r2SCAN+rVV10 run on Rb₄La₃YS₈ (R3̄m) finished: highest phonon frequency = 292 cm-1, highest longitudinal phonon frequency at gamma = 292 cm-1, mean phonon frequency = 151 cm-1, Debye temperature of the mean phonon frequency = 290 K, widest phonon gap = 14 cm-1, zero point energy = 28.1 meV/atom
r2SCAN+rVV10 run on SrPbCdCl₆ (P4₂nm) finished: field gradient Vzz (Sr) = 2.20 ×10²¹ V/m², field gradient's asymmetry (Sr) = 0.55, quadrupole coupling size (Sr) = 16.2 MHz, highest NQR line (Sr) = 2.63 MHz, field gradient Vzz (Pb) = 5.20 ×10²¹ V/m², field gradient's asymmetry (Pb) = 0.79
r2SCAN run on AlCm₃TiS₇ (P6₃) finished: other spins edge below the valence band top = 1.63 eV, other spins edge above the conduction band bottom = 0.16 eV
HSE06 run on EuGe₂I₆ (C2/m) finished: calculated least direct gap = 2.24 eV
PBEsol run on Ga₂Al₄P₃Sb₃ (P3m1) finished: lowest optical phonon at the zone centre (negative if imaginary) = 33.79 cm⁻¹, mean lattice thermal conductivity at 300 K = 13.98 W/(m K), lattice thermal conductivity across the c axis at 300 K = 17.05 W/(m K), mean lattice thermal conductivity at 300 K with a single isotope of each element = 14.16 W/(m K)
optB86b-vdW run on HfRuFeAl (F4̄3m) finished: lowest optical phonon at the zone centre (negative if imaginary) = 192.7 cm⁻¹
PBEsol run on Rb₂SbF₅ (rubidium pentafluoroantimonate(III)) (Cmcm), (001) face, 6.8 Å thick layer finished: surface energy = 0.20 J/m2
r2SCAN run on LaPtGa₂ (Cmcm) finished: width of hyperbolic range = 0.00 eV, mean interband ε2 from 800 to 2500 nm = 39
PET-MAD-S 1.6 (machine-learned potential) run on Y₃Ag₂AuCu₃In₃ (Imm2) finished: volume = 19.7 Å³/atom
r2SCAN run on TiMnFeSn (F-43m) finished: interband ε2 (3 eV) = 13, interband ε2 (5 eV) = 9.8
r2SCAN + SOC run on C₁₃H₁₂FNO₄ (P1̄) finished: valence spin splitting = 0.00 meV, valence spin splitting coefficient α = 0.00 eV Å, conduction spin splitting = 0.00 meV, conduction spin splitting coefficient α = 0.00 eV Å
PBEsol run on ordered Al₀.₂₅Ga₀.₇₅P₀.₅Sb₀.₅ (Pm) finished: volume = 24.1 Å³/atom
r2SCAN run on YNbO₄ (yttrium orthoniobate) (C2/m) finished: energy above hull = 116 meV/atom, cohesive energy = 7.00 eV/atom, density = 4.45 g/cm³; vs experiment: YNbO4 (C2/c): density = 5.52 g/cm³
PBEsol run on TiMo₃C₂P₂ (P3m1) (remark: without LO-TO splitting) finished: top optical phonon = 636 cm-1
r2SCAN run on Ca2Mg3Pt2Sn (Cm) finished: unscreened plasma energy of free electrons = 3.57 eV, least unscreened plasma energy over polarisations = 2.23 eV, lowest plasmon = 11.41 eV, plasmonic quality −ε1/ε2 at 633 nm = 0.50, sunlight absorbed by an opaque piece = 37 %, daylight through a 10 nm film = 39 %
r2SCAN+rVV10 with HSE06 band edges run on ZrSSe/W₀.₇₅Mo₀.₂₅S₂ bilayer (remark: this method failed a lab check: barrier for holes) finished: hole barrier from the lower sheet into the upper = 0.313 eV
r2SCAN run on LaYCu₂Ga₂ (P3̄m1) finished: permittivity at 633 nm (ε1) = -5.0, permittivity at 633 nm (ε2) = 12
r2SCAN with HSE06 band edges run on Ba₃Nb₂O₂(PO₄)₄ (P1̄), C_O defect, Wyckoff 2i, x = 0.05, y = 0.19, z = 0.22, growth conditions giving the defect its lowest formation energy (remark: further charges may be stable) finished: formation energy with Fermi level at valence band top (charge +4) = -5.62 eV, formation energy with Fermi level at valence band top (charge +3) = -3.42 eV, formation energy with Fermi level at valence band top (charge +2) = -1.41 eV, formation energy with Fermi level at valence band top (charge +1) = 1.33 eV, formation energy with Fermi level at valence band top (charge 0) = 4.58 eV, formation energy with Fermi level at valence band top (charge -1) = 7.75 eV
HSE06 run on KPdPS₄ (112) (P4₂/mnm), S termination above half a layer of P and 2 S, from the bulk band edges finished: surface electron affinity = 3.66 eV
r2SCAN run on YPtZn11 (C2/m) finished: nearest neighbours (Zn–Zn) = 2.55 Å, nearest neighbours (Pt–Zn) = 2.56 Å, nearest neighbours (Y–Zn) = 3.12 Å
r2SCAN run on ScRhPdSb (F4̄3m) finished: states at Fermi level with spin-orbit coupling = 0.51 per eV per atom
r2SCAN run on Ag₂P₂O₇ (C2/m) finished: elastic constant (C11) = 109 GPa, elastic constant (C12) = 52.9 GPa, elastic constant (C13) = 65.4 GPa, elastic constant (C22) = 205 GPa, elastic constant (C23) = 110 GPa, elastic constant (C33) = 131 GPa
r2SCAN run on PtVO₄ (I4₁md) finished: electron mass (in the ab plane) = 2.4 m_e, electron mass (along c) = 7.8 m_e
r2SCAN run on Al₃Sr electrode on a-HfO₂ (remark: a learned potential made the glass) finished: work function of the parted electrode = 2.658 eV, unrelaxed work of separation = 1.723 J/m²